Zr5In2Ge2 [Cmce] by DFT-r2SCAN -> Zr 4d PDOS at E<sub>F</sub> (states/eV/Zr atom) 0.80, In 5s PDOS at E<sub>F</sub> (states/eV/In atom) 0.029, In 5p PDOS at E<sub>F</sub> (states/eV/In atom) 0.23, Ge 4s PDOS at E<sub>F</sub> (states/eV/Ge atom) 0.011, Ge 4p PDOS at E<sub>F</sub> (states/eV/Ge atom) 0.051
RbMnF4·H2O [C2/c], (10-1) surface, ending in H over HO by r2SCAN+U -> calculated E<sub>g</sub>(surface) 2.12 eV
Cu<sub>2</sub>SrGeS<sub>4</sub> [P3<sub>2</sub>21] by DFT-r2SCAN -> vibrational contribution to the free energy at 50 K 35 meV atom⁻¹, vibrational contribution to the free energy at 100 K 32 meV atom⁻¹, vibrational contribution to the free energy at 200 K 13 meV atom⁻¹, vibrational contribution to the free energy at 298 K -15 meV atom⁻¹, vibrational contribution to the free energy at 600 K -145 meV atom⁻¹, vibrational contribution to the free energy at 1000 K -375 meV atom⁻¹
rutile TiO2 [P42/mnm], interstitial Li by r2SCAN with HSE06 band edges (remark: further charges may be stable) -> donor level (0/+1) below E<sub>c</sub> 0.10 eV
double perovskite TaLa<sub>2</sub>LiO<sub>6</sub>, temperature: 300 K by DFT-r2SCAN -> percentage ratio of third-order to harmonic forces under classical thermal sampling 15, 4ph percentage of the scattering rate of heat-carrying modes 8, wave-like tunneling share of κ<sub>L</sub> in percent 23
K2Pb2Ge2O7 [P-3], (10-10) surface, 10.0 Å film by DFT-PBEsol -> surface energy γ 0.58 J m⁻²
Na2BeGeCl6 [R3] by r2SCAN+rVV10 -> atomic volume 24.3 A^3/atom
ordered Cd<sub>0.2</sub>Zn<sub>0.8</sub>S<sub>0.2</sub>Te<sub>0.8</sub> [I-4] by Stillinger-Weber (force field) -> shear modulus (VRH average) 26.97 GPa, polycrystalline Young's modulus (Hill) 71.48 GPa, single-crystal elastic constant C11 103.5 GPa, single-crystal elastic constant C12 51.35 GPa, single-crystal elastic constant C13 52.92 GPa, single-crystal elastic constant C33 92.25 GPa
In<sub>2</sub>Sc<sub>4</sub>O (001) surface [I4/mmm], t<sub>film</sub> = 15.1 Å by WC -> density of states N(E) averaged over approximately E<sub>F</sub> ± 0.2 eV 0.565 states/eV per atom
Cr<sub>2</sub>MnS<sub>4</sub> [C2/m] by DFT-r2SCAN -> average linear thermal expansion coefficient at 300 K 11.0 ×10⁻⁶ K⁻¹, mean coefficient of linear thermal expansion from 300 to 1000 K 11.8 ×10⁻⁶ K⁻¹, α<sub>L</sub> (full QHA, 300 K) 11.4 ×10⁻⁶ K⁻¹, mode-averaged Grüneisen parameter ⟨γ⟩ at T = 300 K 1.07, thermal pressure coefficient γ<sub>V</sub> at 300 K 2.3 MPa/K, zero-point volume expansion 0.59 % of volume
Bi2Te3 [R3m], at 600 K by r2SCAN+rVV10 -> median phonon mean free path for heat conduction 29 nm, median speed of heat-carrying phonons 1.4 km/s, median τ<sub>ph</sub> (heat carriers) 17 ps
RaCo<sub>3</sub>V<sub>2</sub>O<sub>10</sub>H<sub>2</sub> [R-3m] by r2SCAN+U -> magnetic moment per atom 0.17 μB per atom